Calculated properties

According to rev-vdW-DF2, SnPtS$_{4}$ (space group No. 164) has a unit cell volume (6 atoms) of 124.1 Å³ and a volume per atom of 20.69 Å³.
According to r2SCAN+rVV10, KGeBrF$_{2}$ (space group No. 63) has a volume of the conventional unit cell of 397.8 Å³, a number of atoms in the cell of 20 and a volume per atom of 19.89 Å³.
According to DFT-r2SCAN, CaPd$_{5}$C$_{3}$ (space group No. 123) has a conventional cell volume (9 atoms) of 133.7 Å³.
At the DFT-r2SCAN level, NbWRh$_{6}$ (space group No. 187) shows a volume of the conventional unit cell (Z = 1) of 113.8 Å³.